Calculated properties

Compound & Symmetry & Functional & Magnitude of C$_{Q}$(Ga) [MHz] & Highest zero-field quadrupole resonance frequency of the Ga nuclei [MHz] \\
\hline
La$_{3}$Cu$_{2}$Ga & Cmmm, no. 65 & r2SCAN & 6.06 & 3.34 \\